Computed values

InSc3O (space group Pm-3m, #221) by r2SCAN => phonon energy below which half of the resistivity at 77 K lies 23 meV
Hf2Se (space group P63/mmc) by PBEsol+SOC => phonon energy below which half of the resistivity at 77 K lies 11 meV
GaV2C (space group P6_3/mmc, #194) by r2SCAN => phonon energy below which half of the resistivity at 77 K lies 20 meV
Ge5Te6 (space group R-3m, #166) by r2SCAN => phonon energy below which half of the resistivity at 77 K lies 8.2 meV
Pt3Pr7 (space group P6_3mc, #186) by r2SCAN => phonon energy below which half of the resistivity at 77 K lies 7.2 meV
In3Se4 (space group R-3m, #166) by r2SCAN => phonon energy below which half of the resistivity at 77 K lies 6.0 meV
Al3PtSc3Ge2 (space group P-62m, #189) by PBEsol+SOC => phonon energy below which half of the resistivity at 77 K lies 16 meV
Li2AgAl (space group F-43m) by r2SCAN => phonon energy below which half of the resistivity at 77 K lies 12 meV
Zn2RhY3 (space group Cmmm, #65) by r2SCAN => phonon energy below which half of the resistivity at 77 K lies 9.9 meV
BaPtSn (space group P213) by r2SCAN => phonon energy below which half of the resistivity at 77 K lies 8.0 meV
Mg17Ba2 (space group R-3m, #166) by r2SCAN => phonon energy below which half of the resistivity at 77 K lies 15 meV
Hf5MnZn4 (space group P4/mmm) by r2SCAN => phonon energy below which half of the resistivity at 77 K lies 12 meV
Heusler AlTiNi2 by r2SCAN => phonon energy below which half of the resistivity at 77 K lies 12 meV
BaIrIn2 (space group Cmcm) by PBEsol+SOC => phonon energy below which half of the resistivity at 77 K lies 8.2 meV
MoCoP2 (space group P63/mmc) by r2SCAN => phonon energy below which half of the resistivity at 77 K lies 15 meV
TaTiC2 (space group P4/mmm, #123) by r2SCAN => phonon energy below which half of the resistivity at 77 K lies 17 meV